Computed values

- CrOF in #14: r2SCAN+U electron effective mass at 6° from the c axis 3.7 m_0, b-axis electron effective mass 4.1 m_0, effective mass of electrons at an angle of 6° to the normal of the (100) plane 5.5 m_0